N12 gives Ta$_{7}$Zn$_{6}$ (space group R$\bar{3}$m, #166) a volume of the conventional unit cell (hexagonal axes, Z = 3) of 609.2 Å³.
r2SCAN+U+rVV10 predicts that K$_{2}$MnBr$_{4}$Cl$_{2}$ (space group I4/mmm, #139) has a volume of the conventional unit cell (Z = 2) of 498.2 Å³.
hybrid DFT (HSE06) gives RaMgAsH (space group P3m1) a volume of the conventional unit cell of 95.50 Å³ and a number of formula units Z of 1.
HSE06+D3 predicts that cubic perovskite BaTiO$_{3}$ has a volume of the conventional unit cell of 61.25 Å³ and a number of formula units Z of 1.
EAM (force field) predicts that WTa$_{2}$Mo$_{6}$ (space group P$\bar{3}$1m, #162) has a volume of the conventional unit cell of 144.9 Å³ and a number of atoms in the cell of 9.
DFT (PBEsol) gives CoNiW$_{2}$P$_{4}$ (space group P$\bar{3}$m1, #164) a volume of the conventional unit cell (Z = 1) of 104.1 Å³ and a volume per atom of 13.01 Å³.
DFT (r2SCAN) predicts that lithium copper vanadium oxide (LiCuV₄O₁₂) (space group C2, No. 5) has a volume of the conventional unit cell of 465.5 Å³ and a number of atoms in the cell of 36.
r2SCANh gives K₂HgGeO₄ (space group I4̄, No. 82) a volume of the conventional unit cell of 265.8 Å³, a number of atoms in the cell of 16 and a volume per atom of 16.61 Å³.